DFT results

(NH4)2HPO4 (space group P21/c) was studied in r2SCAN+rVV10, where its bulk over shear modulus equals 1.79, its longitudinal sound speed equals 4.74 km/s, its transverse sound speed equals 2.68 km/s, its mean sound speed equals 2.98 km/s, its Debye temperature equals 442 K and its minimum lattice thermal conductivity equals 1.4 W/(m K). Ba5P2OSe (space group Cmc21) was studied in r2SCAN+rVV10, where its bulk over shear modulus equals 1.88, its longitudinal sound speed equals 3.23 km/s, its transverse sound speed equals 1.81 km/s, its mean sound speed equals 2.01 km/s, its Debye temperature equals 189 K and its minimum lattice thermal conductivity equals 0.38 W/(m K). Sc3Mg3In2 (space group Pm) was studied in DFT-r2SCAN (remark: metallic, and in good metals electrons carry most of the heat), where its bulk over shear modulus equals 2.10, its longitudinal sound speed equals 4.88 km/s, its transverse sound speed equals 2.63 km/s, its mean sound speed equals 2.94 km/s, its Debye temperature equals 311 K and its minimum lattice thermal conductivity equals 0.71 W/(m K). NdMnGeH (space group P4/nmm) was studied in DFT-r2SCAN (remark: metallic, and in good metals electrons carry most of the heat), where its bulk over shear modulus equals 1.36, its longitudinal sound speed equals 4.79 km/s, its transverse sound speed equals 2.92 km/s, its mean sound speed equals 3.22 km/s, its Debye temperature equals 376 K and its minimum lattice thermal conductivity equals 0.91 W/(m K).